Simulation summary

[r²SCAN] Mg5InSn6 [Immm]: plasma frequency = 7.29 eV, rms Fermi velocity = 11.2 ×10⁵ m/s, resistivity times mean free path = 11.1 ×10⁻¹⁶ Ω m², lowest plasma frequency = 5.86 eV, highest plasma frequency = 8.69 eV, resistivity times mean free path along best axis = 8.39 ×10⁻¹⁶ Ω m²
[r²SCAN] Ir4Fe3W2 [C2/m, No. 12]: field gradient Vzz (W) = 4.76 ×10²¹ V/m², field gradient's asymmetry (W) = 0.87
[r²SCAN] SnNi4Sc (110) surface [F-43m, No. 216], outermost layer 2 Ni, subsurface ScNi2Sn and, on the other side, outermost layer ScNi2Sn, subsurface 2 Ni: mean surface energy = 1.82 J/m², mean tensile surface stress averaged over directions = 1.1 N/m
[r²SCAN+U] double perovskite ReCoBa2O6: calculated least direct gap = 0.13 eV, calculated band gap with spin-orbit coupling = 0.11 eV
[r²SCAN with spin–orbit coupling] BiZnInS4 [Imma], electrons (remark: The undoped crystal's own electrons and holes change the coefficient by 10 μV/K or more up to 10¹⁸ per cm³ at 900 K, and the second set's often at heavier doping and lower temperature too. Those values hang on the gap, and on giving electrons and holes the same relaxation time. r2SCAN usually makes a gap too narrow. HSE06 gives these bands a gap of 1.20 eV): Seebeck coefficient at 300 K (doping 1e+18 per cm³) = -317 μV/K, Seebeck coefficient at 300 K (doping 1e+19 per cm³) = -137 μV/K, Seebeck coefficient at 300 K (doping 1e+20 per cm³) = -43 μV/K
[r²SCAN] ZnHoPO [P6_3mc, No. 186]: volume = 16.2 Å³/atom
[r²SCAN] Pd2SbTe [P-6m2, No. 187]: mean Bader charge (Pd) = -0.26 e, mean Bader charge (Sb) = 0.50 e, mean Bader charge (Te) = 0.02 e
[r²SCAN+rVV10] Sn (100)/MoN (10−10): work of separation = 1.14 J/m², work of adhesion (at most twice the metal's surface energy) = 1.14 J/m², contact angle = 22 degrees, spacing = 2.12 Å
[r²SCAN+rVV10] ZrHg3Te2Br6 [C2/m, No. 12]: calculated least direct gap = 2.17 eV, calculated band gap with spin-orbit coupling = 1.97 eV
[PET-MAD-S 1.6 (machine-learned potential)] TaLiN2 [I-42d, No. 122] (remark: without LO-TO splitting): highest zone-center phonon frequency = 883 cm-1
[PBEsol] tetragonal Heusler SnFeRh2: lattice constant a = 4.081 Å, lattice constant c = 7.013 Å; vs experimental value: a = 4.15, c = 6.912 Å (tetragonally distorted Heusler, 293 K)
[r²SCAN] In4Ir2Sc3 [P-6, No. 174]: states at the Fermi level per eV per atom of its element (Sc 3d) = 0.50, states at the Fermi level per eV per atom of its element (Ir 5d) = 0.36, states at the Fermi level per eV per atom of its element (In 5s) = 0.019, states at the Fermi level per eV per atom of its element (In 5p) = 0.28